DFT results

| Compound | Symmetry | Case | Method | Remark | Magnetic moment [μB/atom] |
|---|---|---|---|---|---|
| Os1 Sb1 Te1 | #14 | - | r2SCAN+rVV10 | - | 0.0 |
| B3 K1 Na2 O6 | #2 | - | r2SCAN | - | 0.0 |
| (100)-oriented Al1 F5 Fe1 surface | #71 | 5.4 Å thick | PBE | - | 0.6 |
| Cu1 Li2 O4 V1 | #121 | - | r2SCAN+rVV10 | - | 0.0 |
| Ni5B | Cmcm | - | r2SCAN | - | 0.0 |
| Pt3 V2 | #139 | - | LDA | - | 0.0 |
| CsVO2F2 | Pnma | - | r2SCAN | - | 0.0 |
| C6 La2 Sb1 | #166 | - | r2SCAN+rVV10 | - | 0.0 |
| Ge2 Li4 N6 Sr3 | #12 | - | r2SCAN+rVV10 | - | 0.0 |
| Na2Ca2(CO3)3 | Amm2 | - | HSE06 | - | 0.0 |
| Ir2 Ni1 Ta1 | #40 | - | r2SCAN | - | 0.1 |
| NaDyPb2 | P4/mmm | - | r2SCAN | 4f moments left out | 0.0 |
| Ga5 Ir4 Li10 | #166 | - | r2SCAN | - | 0.0 |
| CuAlSe2 | Pmc21 | - | HSE06 | - | 0.0 |
| monoclinic Nb6C5 | - | - | r2SCAN | - | 0.0 |
| Bi4 F1 In1 | #164 | - | r2SCAN+rVV10 | - | 0.0 |